First-principles data

compound, functional, minimum interfacial distance [Å]
Cu3TaSe4(100) [P-43m]/CaS(100) [Fm-3m], r2SCAN+rVV10, 2.18